First-principles data

PBE0 run on austenitic Ni2MnGa finished: spin moment at the Ni site = 1.01 Bohr magnetons, spin moment at the Mn site = 4.04 Bohr magnetons; vs expt.: ordered moment 0.24 μB (L2_1, for Ni, extrapolated to 0 K, polarised neutron scattering), ordered moment 2.74 μB (L2_1, for Mn, extrapolated to 0 K, polarised neutron scattering)
r2SCAN meta-GGA run on IrBiP (P21/c) finished: P rms displacement from equilibrium along a, ⟨u_a²⟩^(1/2), at 298 K = 0.064 Å, b-axis RMS displacement of P at 298 K = 0.062 Å, rms displacement of P along c at 298 K = 0.062 Å
r2SCAN meta-GGA run on Pd5Sb2 (C2/m) finished: CIE 1976 lightness = 78, CIE a* = 0.00, b* value = 5, CIELAB chroma C* = 5
r²SCAN+rVV10 run on C11H8BrHgI2N3O (C2/m) finished: zz component of the O electric-field-gradient tensor in its principal axis system = -15.5 ×10²¹ V/m², magnitude of the O quadrupole coupling constant = 9.57 MHz, O NQR frequency ν_NQR (highest line) = 2.87 MHz, zz component of the Br electric-field-gradient tensor in its principal axis system = 73.8 ×10²¹ V/m², Br-site field-gradient asymmetry parameter = 0.03
r2SCAN meta-GGA run on Tl2PbCu(NO2)6 (Fmmm) finished: energy above hull (E_hull) = 130 meV per atom, crystal binding energy relative to isolated atoms = 3.79 eV per atom, crystallographic density D_x = 5.18 g cm⁻³, DFT+SOC formation energy = -0.406 eV per atom
r2SCAN meta-GGA run on Ag8Au2Zn (C2/m) finished: imaginary dielectric function ε_2 (interband only) at 3 eV = 2.4, imaginary dielectric function ε_2 (interband only) at 5 eV = 4.1
r²SCAN+U run on Fe3(BO3)F3 (P6_3/m) finished: mean Fe Bader volume = 9.7 Å³, mean B Bader volume = 1.6 Å³, mean O Bader volume = 13.3 Å³, mean F Bader volume = 13.6 Å³
DFT (PBEsol) run on Sr3AsBr3 (Pm-3m) finished: CBM effective mass = 0.37 m₀
r²SCAN+rVV10 with HSE06 band edges run on cubic ZnS(110) on a tetragonal AgGaTe2(101) substrate finished: valence band step from the substrate to the film = -1.64 eV, conduction band step from the substrate to the film = 0.71 eV
r²SCAN + spin-orbit coupling run on Hf2ZrN4 (Cmcm) (remark: The undoped crystal's own electrons and holes change the coefficient by 10 μV/K or more up to 10¹⁸ per cm³ at 300 K, up to 10¹⁹ at 600 K and up to 10²⁰ at 900 K, and the second set's often at heavier doping and lower temperature too. Those values, of which some even have their sign reversed, hang on the gap, and on giving electrons and holes the same relaxation time. r2SCAN usually makes a gap too narrow. HSE06 gives these bands a gap of 0.72 eV) finished: c-axis Seebeck coefficient α_c (undoped, T = 300 K) = 152 μV/K, c-axis Seebeck coefficient α_c (undoped, T = 600 K) = 126 μV/K, c-axis Seebeck coefficient α_c (undoped, T = 900 K) = 113 μV/K
r2SCAN meta-GGA run on La2IrPdGe4 (Amm2) finished: bulk modulus = 105 GPa
DFT (PBEsol) run on Zr2ZnN (Cmcm) finished: volume per atom = 15 Å³/atom
PET-MAD-S 1.6 (machine-learned potential) run on Ga6P2AsSb3 (P3m1), +3.6% [0001] uniaxial strain, lateral dimensions fixed finished: wavenumber of the lowest-lying optical phonon at the Brillouin zone centre (negative if imaginary) = 34.67 cm⁻¹
r²SCAN+rVV10 run on amorphous Al75La25 oxide (remark: a learned potential made the glass) finished: mass density ρ_m = 4.18 g cm⁻³
HSE06 hybrid DFT run on CdHfO3 (Pnma) finished: theoretical E_g = 4.1 eV
r2SCAN meta-GGA run on Zr4Co2In5 (P2/m), (100) surface, ending in half a plane of In over In and Zr finished: In surface-atom displacement along the outward normal, referenced to the slab center = 0.27 Å